Calculated properties

According to DFT-PBEsol, GaNiFeNb in I4̄m2 has a cell volume of 103.1 Å³ and a number of atoms in the cell of 8.

At the DFT-r2SCAN level, AgRbCs₄O₂Te in P4/mmm shows a cell volume of 343.5 Å³, a number of formula units Z of 1 and a volume per atom of 38.17 Å³.

According to PET-OMat-S (machine-learned potential), CaCoNiAs2 in I-4m2 has a cell volume of 166.1 Å³ and a number of formula units Z of 2.

At the PET-MAD-S 1.6 (machine-learned potential) level, GeBiTe₂ in P2/m shows a cell volume (Z = 1) of 123.0 Å³.

According to PET-OMAD-S (machine-learned potential), PbSr in Cmcm has a cell volume of 283.2 Å³ and a number of atoms in the cell of 8.

At the DFT-HSE06 level, In₂AgNi₂ in P3m1 shows a cell volume (5 atoms) of 85.28 Å³.

According to DFT-PBEsol, ZrN in P6₃/mmc has a cell volume of 47.22 Å³ and a number of formula units Z of 2.

At the GFN1-xTB (tight binding) level, 10H-SiC in P3m1 shows a cell volume (20 atoms) of 225.8 Å³ and a volume per atom of 11.29 Å³.

At the PBE+U level, Cr₃HfBa₄O₁₂ in Cmmm shows a cell volume (40 atoms) of 524.8 Å³.

According to TPSSh, HfPbK₂Te₄ in P2/m has a cell volume (8 atoms) of 283.9 Å³.

According to rev-vdW-DF2, K2PdBr6 in R-3 has a cell volume (hexagonal axes, 27 atoms) of 798.9 Å³.

At the PET-MAD-S 1.6 (machine-learned potential) level, perovskite ZnKF₃ shows a cell volume (5 atoms) of 66.08 Å³.

At the DFT-r2SCAN level, chalcopyrite GaAlAs2 in I-42d shows a cell volume of 365.0 Å³ and a number of atoms in the cell of 16.

According to DFT-PBE, Ge₃Si₃N₈ in C2 has a cell volume of 301.2 Å³ and a number of atoms in the cell of 28.

At the TM level, RuWTa₂ in F4̄3m shows a cell volume (Z = 4) of 257.7 Å³.

At the r2SCAN+rVV10 level, Sc₈Se₃ in R3̄m shows a cell volume (hexagonal axes) of 763.9 Å³ and a number of formula units Z of 3.

According to PET-OMat-S+D3(BJ) (machine-learned potential), ZrHfO₄ in P2₁/c has a cell volume of 152.5 Å³ and a number of atoms in the cell of 12.

According to DFT-r2SCAN, NaLiSn2Cl6 in R3 has a cell volume (hexagonal axes) of 841.5 Å³ and a number of atoms in the cell of 30.

According to DFT-PBE, Rb3Cl2Br in P-3m1 has a cell volume of 202.5 Å³, a number of atoms in the cell of 6 and a volume per atom of 33.76 Å³.

At the vdW-DF3-opt2 level, NdLiTe₅Se in P2₁/m shows a cell volume (16 atoms) of 467.8 Å³.

At the DFT-r2SCAN level, CuHg₃ in Pm3̄m shows a cell volume of 79.90 Å³, a number of formula units Z of 1 and a volume per atom of 19.97 Å³.

According to DFT-r2SCAN, Ba2SrFeSn2O9 in P3m1 has a cell volume of 198.5 Å³ and a number of atoms in the cell of 15.

At the vdW-DF-cx level, Lu₂CS in P6₃/mmc shows a cell volume of 137.3 Å³, a number of formula units Z of 2 and a volume per atom of 17.16 Å³.

At the rVV10 level, RuAu₂Br₆ in R3̄ (remark: doubtful) shows a cell volume (hexagonal axes) of 710.4 Å³ and a number of atoms in the cell of 27.